Calculated properties

KSr5Cr8P8 (space group #38)
functional: r²SCAN+rVV10
net magnetic moment: 0.00 μB per formula unit